DFT results

With DFT-r2SCAN, we obtain for Cu5Zn (Amm2) a NN Cu–Cu separation of 2.51 angstrom and a Cu–Zn nearest-neighbor distance of 2.55 angstrom.